At the r²SCAN level, Na4CuP2 (R-3m) shows a cell volume V (hexagonal axes, Z = 3) of 500.4 Å³. At the MS1 level, B2 MnPd (Pm-3m) (remark: not the ground state) shows a cell volume V of 29.59 Å³, a number of formula units Z of 1 and a volume per atom of 14.79 Å³. According to GGA-PBEsol, Ga4AlN2P3 (Cm) has a cell volume V of 329.0 Å³ and a number of atoms in the cell of 20. According to r²SCAN, CSi11 (P-4m2) has a cell volume V (Z = 1) of 219.2 Å³ and a volume per atom of 18.27 Å³.